First-principles data

Compound	Symmetry	Theory	Result
La3TeO6Cl3	P63/m	r2SCAN	field gradient Vzz (Cl) -3.22 ×10²¹ V/m²; field gradient's asymmetry (Cl) 0.47; quadrupole coupling size (Cl) 6.36 MHz; highest NQR line (Cl) 3.29 MHz; field gradient Vzz (O) 10.3 ×10²¹ V/m²; field gradient's asymmetry (O) 0.26
RaSrCl4	P4/mmm	r2SCAN+rVV10	field gradient Vzz (Cl) -1.64 ×10²¹ V/m²; field gradient's asymmetry (Cl) 0.89; quadrupole coupling size (Cl) 3.24 MHz; highest NQR line (Cl) 1.82 MHz
PaNiAs	P-6m2	r2SCAN	field gradient Vzz (Ni) -0.66 ×10²¹ V/m²; field gradient's asymmetry (Ni) 0.00; quadrupole coupling size (Ni) 2.57 MHz; highest NQR line (Ni) 1.28 MHz; field gradient Vzz (As) -3.26 ×10²¹ V/m²; field gradient's asymmetry (As) 0.00
Fe5Rh4Pd	P4/mmm	r2SCAN	field gradient Vzz (Pd) 1.50 ×10²¹ V/m²; field gradient's asymmetry (Pd) 0.00; quadrupole coupling size (Pd) 24.0 MHz; highest NQR line (Pd) 7.19 MHz